formula	space group	functional	remark	result
CoSr$_{2}$O$_{4}$	I4/mmm	r²SCAN	the magnetic order is undecided	total spin moment per formula unit 2.02 μB
LiBeRuO4	Pnma	r²SCAN	-	magnetic moment per formula unit 0.00 μB
La4IrO7	C2/m	r²SCAN	the magnetic order is undecided	net moment m per formula unit 0.11 μ_B
Bi$_{3}$InMnSc	P6$_{3}$mc	r2SCAN+rVV10	-	total spin moment 4.03 μB per formula unit
Co$_{4}$Fe$_{3}$Si	Cmmm	GGA-PBEsol	another spin order may be lower	net magnetic moment 13.54 μB per formula unit
TiCuCsSeS$_{2}$	P2$_{1}$	r2SCAN+rVV10	-	magnetic moment per formula unit 0.00 μB
OsGdSr$_{2}$O$_{6}$	C2/m	r²SCAN	-	net moment per formula unit 0.00 μB
Li$_{2}$Ti$_{3}$N$_{7}$	R-3m	r2SCAN+D4	-	magnetic moment per formula unit 0.00 μB
AuNiB	P4/nmm	r²SCAN	-	magnetic moment 0.00 μB/formula unit
CuNb3S6	P3m1	r²SCAN	-	net moment m per formula unit 0.83 μ_B
Be5P3	I-4m2	r2SCAN+rVV10	-	magnetic moment 0.00 μB per formula unit
CrZrNbN$_{3}$	I4mm	GGA-PBE	not the ground state	total magnetic moment per formula unit 2.3 μB
VF$_{4}$	P2$_{1}$/c	HSE06	other calculations of this phase find no net moment	total magnetic moment 1.0 μB/formula unit
IrHo	Pm-3m	GGA-PBEsol	4f moments left out	magnetic moment 0.00 μB per formula unit
Heusler AlNi$_{2}$Mn	-	vdW-DF-C09	-	magnetic moment per formula unit 3.99 μB
MnPbTe$_{2}$	C2/m	LDA	-	magnetic moment 0.00 μB per formula unit
SnGd$_{2}$O$_{5}$	Pbam	r2SCAN+rVV10	-	net moment per formula unit 0.00 μB
Re$_{2}$AgO$_{8}$	P-1	r²SCAN	the magnetic order is undecided	magnetic moment 1.00 μB/formula unit
Eu3Be3AsP2	P-62m	r²SCAN	-	total magnetic moment 22.82 μB/formula unit
Cr$_{2}$Sb$_{2}$Ga$_{2}$O$_{9}$	Pbam	PBE+U	-	net moment m per formula unit 0.00 μ_B
InNiKF$_{6}$	P-31c	r2SCAN+U	-	total spin moment 2.00 μB per formula unit
MnCo2In	Fm-3m	HSE12	other calculations of this phase find no net moment	magnetic moment 7.93 μB/formula unit
Ir$_{2}$AsO$_{5}$	P2/m	r2SCAN+rVV10	-	total spin moment 0.00 μB per formula unit
PtNiVSi$_{3}$	I2$_{1}$2$_{1}$2$_{1}$	optPBE-vdW	another spin order may be lower	total magnetic moment 0.60 μB/formula unit
V$_{2}$Sc$_{2}$O$_{7}$	P-1	r2SCAN+U	-	magnetic moment 2.00 μB per formula unit
MoZn4	Im-3m	WC	another spin order may be lower	net magnetic moment 1.47 μB/formula unit
HBO$_{2}$	Pca2$_{1}$	r²SCAN	-	net moment 0.00 μB/formula unit
Ga$_{2}$GeSb$_{2}$Te$_{5}$	P-3m1	r2SCAN+rVV10	-	magnetic moment 0.00 μB per formula unit
Cr$_{2}$CsOS$_{2}$	P4/mmm	GGA-PBE	-	net magnetic moment 0.00 μB/formula unit
TlCo2SbO6	P312	r²SCAN	-	total spin moment 0.00 μB per formula unit
Cd$_{3}$NaO$_{4}$	Pm-3m	r²SCAN	the magnetic order is undecided	net magnetic moment 0.65 μB per formula unit
Sr2Si3O8	P21/c	r2SCAN0	-	magnetic moment per formula unit 0.00 μB